Computed values

Mo₂Mn₃Fe in P6₃/mmc, hexagonal; r²SCAN; states at the Fermi level: 0.75 per eV per atom
cubic perovskite SRO; r²SCAN; states at the Fermi level: 0.23 per eV per atom
CaLa₂YTe₄ in P2/m, monoclinic; r2SCAN+rVV10; states at the Fermi level: 0.53 per eV per atom
Sc2GaC in C2/c; r²SCAN; states at the Fermi level: 0.51 per eV per atom
YRuGa4 in P21/m; r²SCAN; states at the Fermi level: 0.36 per eV per atom
Y₆Ir₅Zn in Immm, orthorhombic; r²SCAN; states at the Fermi level: 0.46 per eV per atom
Ba₄SnP in P4/mmm, tetragonal; r²SCAN; states at the Fermi level: 0.27 per eV per atom
Ti₃V₃N in Fd-3m, cubic; r²SCAN; states at the Fermi level: 1.10 per eV per atom
Nb₅Pd₄P₄ in I4/m, tetragonal; r²SCAN; states at the Fermi level: 0.41 per eV per atom
V₂RhC in R3m, rhombohedral; r²SCAN; states at the Fermi level: 0.66 per eV per atom
CrRuRh₂ in Pmm2, orthorhombic; r²SCAN; states at the Fermi level: 0.82 per eV per atom
CaY₃Fe in Pm-3m, cubic; r²SCAN; states at the Fermi level: 0.79 per eV per atom
Ba2Ag7Zn in P-4m2; r²SCAN; states at the Fermi level: 0.35 per eV per atom
Hf₄GeSb₇ in Pm, monoclinic; r²SCAN; states at the Fermi level: 0.29 per eV per atom
YNi2Al in Pmma; r²SCAN; states at the Fermi level: 0.52 per eV per atom
HfTa4B6 in Cmmm; r²SCAN; states at the Fermi level: 0.15 per eV per atom
Sr₃PtAg₃ in C2/m, monoclinic; r²SCAN; states at the Fermi level: 0.41 per eV per atom
Sr5In2Bi in I4/mcm; r²SCAN; states at the Fermi level: 0.42 per eV per atom
Hf₃AlCN in P-3m1, trigonal; r²SCAN; states at the Fermi level: 0.33 per eV per atom
Ni6GeAs in P4/mmm; r²SCAN; states at the Fermi level: 0.56 per eV per atom
Y₂Al₂Sn in Cmmm, orthorhombic; r²SCAN; states at the Fermi level: 0.34 per eV per atom
HfTiB₃ in Cmcm, orthorhombic; r²SCAN; states at the Fermi level: 0.35 per eV per atom
CoPdPt3 in C2/m; r²SCAN; states at the Fermi level: 0.98 per eV per atom
V₃Pd₇ in C2/m, monoclinic; r²SCAN; states at the Fermi level: 0.78 per eV per atom